Compound & Symmetry & Theory & Result \\
\hline
TlGaBi$_2$ intermetallic & P4/mmm & DFT-PBEsol & unit-cell volume 110.8 Å³; number of atoms in the cell 4 \\
V2AgO6 & P-1 & DFT-PBEsol & conventional cell volume (Z = 1) 119.4 Å³; volume per atom 13.26 Å³ \\
Hg3SSeTe & Imm2, no. 44 & DFT (LDA) & volume of the unit cell 345.6 Å³; number of formula units Z 2 \\
TiNbNi2Zn2 & P-3m1 & DFT (LDA) & unit cell volume 76.09 Å³; number of formula units Z 1 \\
PbSnSeTe & P6$_3$mc & rev-vdW-DF2 & volume of the conventional unit cell (8 atoms) 303.7 Å³ \\
Ba$_2$SnTiO$_6$ (barium tin titanium oxide) & P4/mmm & rigid-ion Morse (force field) & unit-cell volume (Z = 1) 134.2 Å³ \\
Zr$_2$Ni$_3$Si$_4$ (zirconium nickel silicide) & P$\bar{3}$m1 & OFR2 & unit cell volume 137.6 Å³; number of atoms in the cell 9 \\
Hf2Pt6B & Fm-3m & GAM & unit cell volume (36 atoms) 567.5 Å³ \\
CuAlTe2 & P3m1 & DFT-PBEsol & unit cell volume 108.2 Å³; number of formula units Z 1 \\
KTeSe & P4$_1$2$_1$2 & r2SCAN+rVV10 & unit cell volume (Z = 8) 925.0 Å³; volume per atom 38.54 Å³ \\
Ta$_2$O$_5$ (tantalum oxide) & Cm & DFT-r2SCAN & unit cell volume 536.8 Å³; number of atoms in the cell 42 \\
Mg$_3$ZnTe$_4$ (magnesium zinc telluride) & P$\bar{4}$3m & DFT-PBE & unit cell volume 265.6 Å³; number of formula units Z 1; volume per atom 33.21 Å³ \\
GePdNi$_2$Si$_2$ & P4mm & WC & unit cell volume 80.33 Å³; number of formula units Z 1 \\
Ti$_2$WRuN$_4$ (titanium tungsten ruthenium nitride) & P$\bar{6}$m2 & SevenNet-l3i5 (machine-learned potential) & cell volume 84.01 Å³; number of atoms in the cell 8; volume per atom 10.50 Å³ \\
MgPH & P4/nmm & DFT-r2SCAN & conventional cell volume (Z = 2) 112.4 Å³ \\
AlNb2W3 & P2/m & DFT-HSE06 & volume of the conventional unit cell 97.58 Å³; number of atoms in the cell 6; volume per atom 16.26 Å³ \\